First-principles data

YScNi2 (space group Fm-3m) | r2SCAN meta-GGA | perceptual lightness L*: 70 | CIELAB a* (+ red, − green): 0.00 | CIELAB b*: 1 | chroma in the CIE L*a*b* colour space: 1
La2Ag4Zn3In (space group #115) | r2SCAN meta-GGA | perceptual lightness L*: 82 | CIELAB a* (+ red, − green): 1 | CIELAB b*: 9 | chroma in the CIE L*a*b* colour space: 10
MgTi3N4 (space group #65) | r2SCAN meta-GGA | perceptual lightness L*: 51 | CIELAB a* (+ red, − green): 1 | CIELAB b*: -10 | chroma in the CIE L*a*b* colour space: 10
Mg3Pt2Cu (space group #65) | r2SCAN meta-GGA | perceptual lightness L*: 87 | CIELAB a* (+ red, − green): 0.00 | CIELAB b*: 5 | chroma in the CIE L*a*b* colour space: 5
Sr2AgGa (space group #11) | r2SCAN meta-GGA | perceptual lightness L*: 76 | CIELAB a* (+ red, − green): 5 | CIELAB b*: 11 | chroma in the CIE L*a*b* colour space: 12
V5W4Ru (space group #123) | r2SCAN meta-GGA | perceptual lightness L*: 80 | CIELAB a* (+ red, − green): 1 | CIELAB b*: 1 | chroma in the CIE L*a*b* colour space: 1
Ca3Rh2Ag (space group #123) | r2SCAN meta-GGA | perceptual lightness L*: 84 | CIELAB a* (+ red, − green): 1 | CIELAB b*: 6 | chroma in the CIE L*a*b* colour space: 6
Sr3Al2Si4 (space group #12) | r2SCAN meta-GGA | perceptual lightness L*: 74 | CIELAB a* (+ red, − green): 0.00 | CIELAB b*: -1 | chroma in the CIE L*a*b* colour space: 1
La3P2Se (space group #164) | r²SCAN+rVV10 | perceptual lightness L*: 60 | CIELAB a* (+ red, − green): -4 | CIELAB b*: -1 | chroma in the CIE L*a*b* colour space: 4
La4Ir2Pd (space group C2/m) | r2SCAN meta-GGA | perceptual lightness L*: 70 | CIELAB a* (+ red, − green): 6 | CIELAB b*: 2 | chroma in the CIE L*a*b* colour space: 7
CrRh8 (space group #139) | r2SCAN meta-GGA | perceptual lightness L*: 90 | CIELAB a* (+ red, − green): 2 | CIELAB b*: 1 | chroma in the CIE L*a*b* colour space: 2
Ca2GeN2 (space group #64) | r2SCAN meta-GGA | perceptual lightness L*: 51 | CIELAB a* (+ red, − green): 1 | CIELAB b*: -5 | chroma in the CIE L*a*b* colour space: 5
V4W4Cr (space group I4/mmm) | r2SCAN meta-GGA | perceptual lightness L*: 80 | CIELAB a* (+ red, − green): 0.00 | CIELAB b*: 0.00 | chroma in the CIE L*a*b* colour space: 0.00
HoCuP2 (space group #129) | r2SCAN meta-GGA | perceptual lightness L*: 71 | CIELAB a* (+ red, − green): -1 | CIELAB b*: 7 | chroma in the CIE L*a*b* colour space: 7
ScGe3 (space group #221) | r2SCAN meta-GGA | perceptual lightness L*: 89 | CIELAB a* (+ red, − green): 2 | CIELAB b*: 2 | chroma in the CIE L*a*b* colour space: 3
Ti4Nb3In (space group #123) | r2SCAN meta-GGA | perceptual lightness L*: 80 | CIELAB a* (+ red, − green): 2 | CIELAB b*: 8 | chroma in the CIE L*a*b* colour space: 8